Simulation summary

Mg2Hg3Zn2Te7 (#160), (10-10) biaxial strain, ε = -2.25% | SevenNet-0+D3(BJ) (machine-learned potential) | volume: 31.8 Å³/atom
Mn2Cu3Ge (P63/mmc) | r2SCAN | states at the Fermi level per eV per atom of its element (Mn 3d): 0.41 | states at the Fermi level per eV per atom of its element (Cu 3d): 0.087 | states at the Fermi level per eV per atom of its element (Ge 4s): 0.020 | states at the Fermi level per eV per atom of its element (Ge 4p): 0.31
GaGeSb (#166) | r2SCAN+rVV10 | electrons per atom (filled shells, Ga 4s): 1.1 | band centre from the Fermi level (filled shells, Ga 4s): -6.97 eV | electrons per atom (filled shells, Ga 4p): 2.1 | band centre from the Fermi level (filled shells, Ga 4p): -3.61 eV | electrons per atom (filled shells, Ge 4s): 1.4 | band centre from the Fermi level (filled shells, Ge 4s): -9.35 eV
CsAgPbF6 (#149) | r2SCAN | mean electron mass: 1.10 m_e
Ac3CuAl2O9 (P-3m1) | HSE06 | calculated least direct gap: 2.29 eV | calculated band gap with spin-orbit coupling: 2.07 eV
Fm-3m Au(100) on P4/nmm SnO(001) | r2SCAN+rVV10 | shortest distance across: 2.58 Å | interface dipole: 1.23 eV
FrNiFeF6 (#74) | r2SCAN+U | electrons per atom (filled shells, Ni 3d): 8.1 | band centre from the valence band top (filled shells, Ni 3d): -1.76 eV | electrons per atom (filled shells, Fe 3d): 5.5 | band centre from the valence band top (filled shells, Fe 3d): -6.28 eV | electrons per atom (filled shells, F 2p): 5.7 | band centre from the valence band top (filled shells, F 2p): -3.42 eV
ε1-Cu3Ge (Pmmn) | the RPA on formation and cohesion (on r2SCAN's orbitals) | formation energy by the RPA: -0.02 eV per atom | cohesive energy by the RPA: 3.43 eV per atom
SnH2I2 (#12) | r2SCAN | r2SCAN gap without the coupling: 1.78 eV
YPd3O6 (#65) | r2SCAN | log moment slope with log volume: -0.37 | hydrostatic bulk modulus: 194 GPa
SrAgMnTe3 (#11) | r2SCAN+rVV10 | states at Fermi level with spin-orbit coupling: 0.50 per eV per atom
VO (Pmmn) | r2SCAN+U | magnetisation: 0.00 T | lead of parallel spins over the best other order: -329 meV per magnetic atom
MoCo3Ga2 (P4/mmm) | r2SCAN | electrons per atom (filled shells, Mo 4d): 5.3 | band centre from the Fermi level (filled shells, Mo 4d): -2.99 eV | electrons per atom (filled shells, Co 3d): 7.9 | band centre from the Fermi level (filled shells, Co 3d): -2.42 eV | electrons per atom (filled shells, Ga 4s): 1.1 | band centre from the Fermi level (filled shells, Ga 4s): -7.94 eV
Fe3NiPt12 (#123) | r2SCAN | magnetisation: 0.79 T | spin polarisation at Fermi level: -15 %
CsCu2F4 (#88) | HSE06 | calculated band gap: 0.00 eV
C6H10CuN8O6 (P-1) | HSE06 | calculated band gap: 4.09 eV
Ga3SiCN3 (#6) | r2SCAN+D3(BJ)-ATM | calculated band gap: 3.09 eV
CdHgS2 (#123), 3/3 SL | MS-B86bl | density of states within about 0.4 eV of the Fermi level: 0.310 states/eV per atom
HgCo2S4 (#227) | r2SCAN | field gradient's asymmetry (S): 0.00 | quadrupole coupling size (S): 5.05 MHz | highest NQR line (S): 2.52 MHz
CdGa2GeO6 (#164) | rVV10 | lowest optical phonon at the zone centre (negative if imaginary): 45.47 cm⁻¹
TiRu4Al3 (#139), 99Ru Mössbauer effect | r2SCAN | isomer shift against Ru metal (Ru): -0.31 mm/s | quadrupole coupling (Ru): 0.08 mm/s | field gradient Vzz (Ru): 1.00 ×10²¹ V/m² | field gradient's asymmetry (Ru): 0.32
WMo3Se2S6 (#187) | r2SCAN+rVV10 | calculated band gap: 0.80 eV
Gd4CoI5 (P-1) | r2SCAN+rVV10 | electrons per atom (filled shells, I 5p): 5.3 | band centre from the Fermi level (filled shells, I 5p): -4.49 eV
ZnIn2TeSe3 (#1), V_In center, at (0.49, 0.52, 0.0), Wyckoff 1a | HSE06 | transition level above valence band (-2/-3): 1.55 eV | transition level below conduction band (-2/-3): 0.11 eV